Calculated properties

| Formula | Space group | Theory | High-frequency dielectric constant ε∞ | n | Double refraction | Reflectance in the transparent region below the gap | Electronic contribution to the polarizability [Å³ per formula unit] |
|---|---|---|---|---|---|---|---|
| NiInTeO6 | P42nm | HSE | 5.57 | 2.36 | 0.479 | 0.164 | 14.7 |
| Ca10(PO4)6Se | P-3 | HSE | 2.88 | 1.70 | 0.006 | 0.067 | 49.0 |